crystal  symmetry  system  method  lattice thermal conductivity κL of an individual 100 nm crystallite along the a axis [W/(m·K)]  lattice contribution to the thermal conductivity along b within one grain of size 100 nm [W/(m·K)]  phonon thermal conductivity in the c direction inside one 100 nm grain [W/(m·K)]
CuZn(SO4)2  P21/c  at 300 K  DFT (r2SCAN)  1.9  2.4  2.4